Q: What Sommerfeld coefficient has been measured for NbNi2Al (Heusler)?
A: 8 mJ/(mol K²).

Q: What Sommerfeld coefficient has been measured for NdGa2?
A: 150 mJ/(mol K²).

Q: What Sommerfeld coefficient has been measured for Nb3Ge (amorphous, film)?
A: 12 mJ/(mol K²).

Q: What Sommerfeld coefficient has been measured for UPdIn (P-62m, ZrNiAl type, magnetic 5f part of C/T at 1.5 K, ThPdIn subtracted, 1.5 K)?
A: 280 mJ/(mol K²).